When PbSb2O6-type CaSb2O6 (P-31m) is calculated with MACE-MPA-0 (machine-learned potential), the conventional cell volume is 125.0 Å³ and the number of atoms in the cell is 9.